First-principles data

Calculations on the 189Os Mössbauer spectrum of ThOsSi3 (I4mm) with DFT (r2SCAN) yield an isomer shift δ at the Os site referred to the iridium-189 source of -0.37 mm/s.